With DFT-PBEsol, we obtain for Ca4Ba2SeTe5 (space group C2/m, #12) (remark: doubtful) a me* of 0.35 m₀. Calculations on MgZrCoRh (space group P4mm) with DFT-r2SCAN yield a PDOS(EF) of zirconium 4d orbitals per eV per atom of Zr of 0.34, a PDOS(EF) of cobalt 3d orbitals per eV per atom of Co of 0.18 and a PDOS(EF) of rhodium 4d orbitals per eV per atom of Rh of 0.36. Calculations on AlWZrC (space group P-3m1, #164) with r2SCAN+D3(BJ)-ATM yield an average DOS within approximately ±0.2 eV of the Fermi level of 0.324 states/eV per atom. Calculations on a vanadium-on-zinc antisite defect in brannerite-type V2ZnO6 with DFT-HSE06 yield an E(+2/+3) - E_VBM of 1.50 eV, an E_CBM - E(+2/+3) of 2.49 eV, an E(+1/+2) - E_VBM of 1.77 eV, an E_CBM - E(+1/+2) of 2.22 eV, an E(0/+1) - E_VBM of 2.80 eV and an E_CBM - E(0/+1) of 1.18 eV. With r2SCAN+rVV10, we obtain for TlBa3Br (space group P2_1/m, #11) a C46 of 0.8 GPa. With r2SCAN+rVV10, we obtain for non-crystalline 25In2O3-42.5SnO2-32.5SiO2 (mol%) (remark: a learned potential made the glass) a minimum thermal conductivity κ_min at room temperature from the Cahill model of 0.95 W m⁻¹ K⁻¹, a high-temperature limit of the Cahill-Pohl minimum thermal conductivity of 1.1 W m⁻¹ K⁻¹, a longitudinal sound speed cL of 5.21 km s⁻¹ and a transverse speed of sound of 2.66 km s⁻¹. Calculations on MoP2 (space group C2/m) with HISS yield a lowest zone-center optical phonon frequency (negative if imaginary) of 198.2 cm⁻¹. Calculations on Tm6SeO12 (space group R-3, #148) with DFT-HSE06 (remark: 4f levels left out) yield a calculated smallest valence-to-conduction band separation at the same k-point of 4.00 eV.